| Formula | Symmetry | Method | Result |
|---|---|---|---|
| WMo2PtN | P4/mmm | r²SCAN | ΔE_hull 126 meV/atom; cohesive energy per atom 6.17 eV/atom; density of states at the Fermi level 0.67 per eV per atom; band value of the electronic specific heat coefficient 7.90 mJ/(mol K²); density ρ 14.28 g/cm³; heat of formation with spin-orbit effects included -0.222 eV/atom |
| Zr6C2N | P42/mnm | r²SCAN | ΔE_hull 52 meV/atom; cohesive energy per atom 6.94 eV/atom; density of states at the Fermi level 0.65 per eV per atom; band value of the electronic specific heat coefficient 13.86 mJ/(mol K²); density ρ 6.42 g/cm³ |
| Y6GeC2S3 | C2/m | r²SCAN | ΔE_hull 62 meV/atom; cohesive energy per atom 5.93 eV/atom; density of states at the Fermi level 0.10 per eV per atom; band value of the electronic specific heat coefficient 2.9 mJ/(mol K²); density ρ 4.88 g/cm³ |
| PdPt4Cu4 | I4/mmm | r²SCAN | ΔE_hull 54 meV/atom; cohesive energy per atom 4.82 eV/atom; density of states at the Fermi level 0.57 per eV per atom; band value of the electronic specific heat coefficient 12.06 mJ/(mol K²); density ρ 15.33 g/cm³; heat of formation with spin-orbit effects included -0.108 eV/atom |
| Ti2Zn2GaAl | P-6m2 | r²SCAN | ΔE_hull 43 meV/atom; cohesive energy per atom 3.49 eV/atom; density of states at the Fermi level 0.35 per eV per atom; band value of the electronic specific heat coefficient 4.92 mJ/(mol K²); density ρ 5.89 g/cm³ |
| MgTiPtCu | F-43m | r²SCAN | ΔE_hull 32 meV/atom; cohesive energy per atom 4.56 eV/atom; density of states at the Fermi level 0.73 per eV per atom; band value of the electronic specific heat coefficient 6.88 mJ/(mol K²); density ρ 9.15 g/cm³; heat of formation with spin-orbit effects included -0.559 eV/atom |
| NiPtNbO6 | P42nm | r2SCAN+U | ΔE_hull 61 meV/atom; density of states at the Fermi level 0.30 per eV per atom; band value of the electronic specific heat coefficient 6.48 mJ/(mol K²); density ρ 7.40 g/cm³; heat of formation with spin-orbit effects included -1.660 eV/atom |
| YPuBr5 | P21/m | r2SCAN+rVV10 | ΔE_hull 0.0 meV/atom; cohesive energy per atom 4.21 eV/atom; density of states at the Fermi level 0.13 per eV per atom; band value of the electronic specific heat coefficient 2.10 mJ/(mol K²); density ρ 5.82 g/cm³; heat of formation with spin-orbit effects included -1.970 eV/atom |